Calculated properties

BEEF-vdW gives IrCo2Ni8 (C2/m, #12) a magnetic moment of 8.99 μB per formula unit.
r2SCANh gives Mg32C15P (Im-3m, #229) a total spin moment of 0.00 μB/formula unit.
WC gives TiAu2 (I4/mmm, #139) a net magnetisation of 0.31 μB per formula unit.
PBEsol+SOC gives Fe2Co3Pt4 (C2/m, #12) a total magnetic moment per formula unit of 12.12 μB.
PBE predicts that RbDyZnTe3 (Cmcm, #63) (remark: 4f moments left out) has a magnetic moment of 0.00 μB/formula unit.
r2SCAN+U gives Sr3NbV2O9 (P2) a total spin moment per formula unit of 0.00 μB.
AM05 predicts that CrRu5Al4 (P4/mmm) (remark: other calculations of this phase find no net moment) has a net magnetic moment of 1.04 μB per formula unit.
PBE gives Na2Nb3Se6 (P-62m, #189) a net magnetic moment of 0.00 μB/formula unit.
r2SCAN+rVV10 predicts that CuSe3Br (Pmna, #53) has a total magnetic moment per formula unit of 0.00 μB.
r2SCAN predicts that CaMnSiS4 (I222, #23) has a total magnetic moment of 0.00 μB per formula unit.
rMS-RPBEl predicts that GdLaO2 (R-3m) (remark: other calculations of this phase find no net moment) has a total magnetic moment per formula unit of 6.85 μB.
r2SCAN+rVV10 predicts that Ba3MgS3Cl2 (P6_3/mcm, #193) has a total spin moment per formula unit of 0.00 μB.
r2SCAN gives K3Cu3P2 (R-3m, #166) a net magnetic moment of 0.00 μB per formula unit.
r2SCAN+rVV10 predicts that C10H8CoN14 (C2/c, #15) has a magnetic moment of 0.00 μB/formula unit.
r2SCAN predicts that Co9Ge (R32, #155) has a total magnetic moment per formula unit of 15.65 μB.
RPBE gives LaVI5O16 (P2_1/c, #14) a magnetic moment per formula unit of 1.00 μB.
PBEsol gives MgZn7 (P-6m2) a total magnetic moment of 0.00 μB/formula unit.
PBEsol predicts that Sc3BeC4 (Immm, #71) has a magnetic moment of 0.00 μB per formula unit.
r2SCAN predicts that MnZn (Pm-3m, #221) (remark: other calculations of this phase find no net moment) has a total spin moment per formula unit of 3.73 μB.
r2SCAN predicts that SrCuF4 (I4/mcm, #140) has a net moment per formula unit of 0.00 μB.
r2SCAN gives YMnGa (P-62m, #189) (remark: the magnetic order is undecided) a total spin moment per formula unit of 0.00 μB.
r2SCAN predicts that Zr4CuP (P4/mcc, #124) has a magnetic moment of 0.00 μB per formula unit.
r2SCAN+rVV10 gives TlAlF4 (P4/mmm, #123) a total magnetic moment of 0.00 μB/formula unit.
r2SCAN gives Ba2PdHfO6 (Fm-3m) a total magnetic moment of 0.00 μB per formula unit.